* Ta-Zn compound TaZn₂ in No. 194: DFT (r2SCAN) rms vibrational amplitude of tantalum along a single axis at T = 0 K 0.028 Å, rms vibrational amplitude of zinc along a single axis at T = 0 K 0.040 Å
* La2Co2Ge in C2/c: DFT (r2SCAN) (remark: With all its spins parallel, the crystal lies 4.2 meV per spin above this order in r2SCAN, which is far less than in the model. So its spins don't follow the model, and none of these values can be relied on) Néel temperature T_N 165 K, mean-field critical temperature 601 K, Curie-Weiss temperature θ_CW 460 K, spin wave (SW) bandwidth W_SW 771 meV, velocity of the slowest spin waves 21 km/s
* Cd5Te4S in R3m: r2SCAN with spin–orbit coupling (remark: The undoped crystal's own electrons and holes change the coefficient by 10 μV/K or more up to 10¹⁸ per cm³ at 600 K and up to 10¹⁹ at 900 K, and the second set's often at heavier doping and lower temperature too. Those values hang on the gap, and on giving electrons and holes the same relaxation time. r2SCAN usually makes a gap too narrow. HSE06 gives these bands a gap of 0.84 eV) 300 K thermoelectric power (TEP) without doping -381 uV/K, 600 K thermoelectric power (TEP) without doping -238 uV/K, 900 K thermoelectric power (TEP) without doping -181 uV/K
* LaEu₂PdPt₂Pb₃ in No. 38: DFT (r2SCAN) electronic density of states N(E_F) with SO coupling 1.01 per eV per atom
* CaAs2O6 in P-31m, V on Ca's site, in the growth that favours it most: r2SCAN with HSE06 band edges (remark: further charges may be stable) E_form at the VBM (q = +3) -5.07 eV, E_form at the VBM (q = +2) -3.40 eV, E_form at the VBM (q = +1) -1.34 eV, E_form at the VBM (q = 0) 1.78 eV
* Zr-Au compound ZrAu₃ in No. 59: HSE06, intrinsic part, bands filled at 300 K HSE06 SHC 322 ħ/e S/cm, σ_SH (HSE06, spin ∥ spin current) 104 ħ/e S/cm
* Y3Cu2Sn4 in C2/m: DFT (r2SCAN) imaginary part of the dielectric constant due to interband transitions at 3 eV 14, imaginary part of the dielectric constant due to interband transitions at 5 eV 8.0
* Mg-Ir-Cu compound Mg₄IrCu in No. 97, pressure: 7.5 GPa: DFT (r2SCAN) lowest optical-branch frequency at the BZ center (negative for an imaginary mode) 117.4 cm⁻¹